Computed values

* Zn2Ta2O7 in C2/c, electrons: r2SCAN+SOC largest ratio of power factor to scattering time at 300 K 6.2 ×10¹⁰ W/(m K² s), largest ratio of power factor to scattering time at 600 K 11 ×10¹⁰ W/(m K² s), largest ratio of power factor to scattering time at 900 K 12 ×10¹⁰ W/(m K² s)